{"formula": "Li3BS3", "sg": "Pnma", "case": "electrons", "xc": "HSE06 + spin-orbit coupling", "Seebeck coefficient at 600 K (doping 1e+18 per cm³) [μV/K]": -704, "Seebeck coefficient at 600 K (doping 1e+19 per cm³) [μV/K]": -506, "Seebeck coefficient at 600 K (doping 1e+20 per cm³) [μV/K]": -310, "Seebeck coefficient at 600 K (doping 1e+21 per cm³) [μV/K]": -128}
{"formula": "orthorhombic K2PdSe2", "sg": "Immm", "case": "p-type carriers", "xc": "r2SCAN + spin-orbit coupling", "remark": "The undoped crystal's own electrons and holes change the coefficient by 10 μV/K or more up to 10¹⁹ per cm³ at 900 K, and the second set's often at heavier doping and lower temperature too. Those values, of which some even have their sign reversed, hang on the gap, and on giving electrons and holes the same relaxation time. r2SCAN usually makes a gap too narrow. HSE06 gives these bands a gap of 1.62 eV", "Seebeck coefficient at 600 K (doping 1e+18 per cm³) [μV/K]": 800, "Seebeck coefficient at 600 K (doping 1e+19 per cm³) [μV/K]": 604, "Seebeck coefficient at 600 K (doping 1e+20 per cm³) [μV/K]": 406, "Seebeck coefficient at 600 K (doping 1e+21 per cm³) [μV/K]": 209}
{"formula": "monoclinic Sc2Te3", "sg": "P2_1/m", "case": "p-type carriers", "xc": "r2SCAN + spin-orbit coupling", "remark": "The undoped crystal's own electrons and holes change the coefficient by 10 μV/K or more up to 10¹⁸ per cm³ at 300 K, up to 10¹⁹ at 600 K and up to 10²⁰ at 900 K, and the second set's often at heavier doping and lower temperature too. Those values hang on the gap, and on giving electrons and holes the same relaxation time. r2SCAN usually makes a gap too narrow. HSE06 gives these bands a gap of 0.56 eV", "Seebeck coefficient at 600 K (doping 1e+18 per cm³) [μV/K]": 78, "Seebeck coefficient at 600 K (doping 1e+19 per cm³) [μV/K]": 183, "Seebeck coefficient at 600 K (doping 1e+20 per cm³) [μV/K]": 137}
{"formula": "orthorhombic GeTe", "sg": "Pnma", "case": "p-type carriers", "xc": "r2SCAN + spin-orbit coupling", "remark": "The undoped crystal's own electrons and holes change the coefficient by 10 μV/K or more up to 10¹⁹ per cm³ at 600 K and up to 10²⁰ at 900 K, and the second set's often at heavier doping and lower temperature too. Those values, of which some even have their sign reversed, hang on the gap, and on giving electrons and holes the same relaxation time. r2SCAN usually makes a gap too narrow. HSE06 gives these bands a gap of 0.48 eV", "Seebeck coefficient at 600 K (doping 1e+18 per cm³) [μV/K]": 14, "Seebeck coefficient at 600 K (doping 1e+19 per cm³) [μV/K]": 258, "Seebeck coefficient at 600 K (doping 1e+20 per cm³) [μV/K]": 153, "Seebeck coefficient at 600 K (doping 1e+21 per cm³) [μV/K]": 57}
{"formula": "monoclinic In(TeO3)F", "sg": "P2_1/c", "case": "p-type carriers", "xc": "HSE06 + spin-orbit coupling", "Seebeck coefficient at 600 K (doping 1e+18 per cm³) [μV/K]": 750, "Seebeck coefficient at 600 K (doping 1e+19 per cm³) [μV/K]": 552, "Seebeck coefficient at 600 K (doping 1e+20 per cm³) [μV/K]": 355, "Seebeck coefficient at 600 K (doping 1e+21 per cm³) [μV/K]": 168}
{"formula": "monoclinic SrTeO3·H2O", "sg": "P2_1/c", "case": "p-type carriers", "xc": "r2SCAN + spin-orbit coupling", "remark": "The holes are so heavy that they may hop rather than move in bands, which the calculation assumes", "Seebeck coefficient at 600 K (doping 1e+18 per cm³) [μV/K]": 763, "Seebeck coefficient at 600 K (doping 1e+19 per cm³) [μV/K]": 565, "Seebeck coefficient at 600 K (doping 1e+20 per cm³) [μV/K]": 366, "Seebeck coefficient at 600 K (doping 1e+21 per cm³) [μV/K]": 169}
{"formula": "orthorhombic BaLaAuTeSe2", "sg": "Cmcm", "case": "p-type carriers", "xc": "r2SCAN + spin-orbit coupling", "Seebeck coefficient at 600 K (doping 1e+18 per cm³) [μV/K]": 584, "Seebeck coefficient at 600 K (doping 1e+19 per cm³) [μV/K]": 387, "Seebeck coefficient at 600 K (doping 1e+20 per cm³) [μV/K]": 198, "Seebeck coefficient at 600 K (doping 1e+21 per cm³) [μV/K]": 62}
{"formula": "monoclinic Na2ZnSiO4", "sg": "Pc", "case": "n-type conduction", "xc": "r2SCAN + spin-orbit coupling", "Seebeck coefficient at 600 K (doping 1e+18 per cm³) [μV/K]": -477, "Seebeck coefficient at 600 K (doping 1e+19 per cm³) [μV/K]": -282, "Seebeck coefficient at 600 K (doping 1e+20 per cm³) [μV/K]": -112}
{"formula": "monoclinic RbBe2F5", "sg": "C2", "case": "n-type conduction", "xc": "HSE06 + spin-orbit coupling", "Seebeck coefficient at 600 K (doping 1e+18 per cm³) [μV/K]": -514, "Seebeck coefficient at 600 K (doping 1e+19 per cm³) [μV/K]": -318, "Seebeck coefficient at 600 K (doping 1e+20 per cm³) [μV/K]": -139}
{"formula": "orthorhombic Ag2MgGaF7", "sg": "Imma", "case": "p-type carriers", "xc": "HSE06 + spin-orbit coupling", "remark": "The holes are so heavy that they may hop rather than move in bands, which the calculation assumes", "Seebeck coefficient at 600 K (doping 1e+18 per cm³) [μV/K]": 860, "Seebeck coefficient at 600 K (doping 1e+19 per cm³) [μV/K]": 661, "Seebeck coefficient at 600 K (doping 1e+20 per cm³) [μV/K]": 463, "Seebeck coefficient at 600 K (doping 1e+21 per cm³) [μV/K]": 262}
{"formula": "cubic Li2MgSi", "sg": "P-43m", "case": "n-type conduction", "xc": "r2SCAN + spin-orbit coupling", "remark": "The undoped crystal's own electrons and holes change the coefficient by 10 μV/K or more up to 10¹⁹ per cm³ at 600 K and up to 10²⁰ at 900 K, and the second set's often at heavier doping and lower temperature too. Those values, of which some even have their sign reversed, hang on the gap, and on giving electrons and holes the same relaxation time. r2SCAN usually makes a gap too narrow. HSE06 gives these bands a gap of 0.49 eV", "Seebeck coefficient at 600 K (doping 1e+18 per cm³) [μV/K]": 81, "Seebeck coefficient at 600 K (doping 1e+19 per cm³) [μV/K]": -209, "Seebeck coefficient at 600 K (doping 1e+20 per cm³) [μV/K]": -204, "Seebeck coefficient at 600 K (doping 1e+21 per cm³) [μV/K]": -63}
{"formula": "rhombohedral Bi6MoO12", "sg": "R-3", "case": "n-type conduction", "xc": "r2SCAN + spin-orbit coupling", "Seebeck coefficient at 600 K (doping 1e+18 per cm³) [μV/K]": -699, "Seebeck coefficient at 600 K (doping 1e+19 per cm³) [μV/K]": -502, "Seebeck coefficient at 600 K (doping 1e+20 per cm³) [μV/K]": -311, "Seebeck coefficient at 600 K (doping 1e+21 per cm³) [μV/K]": -144}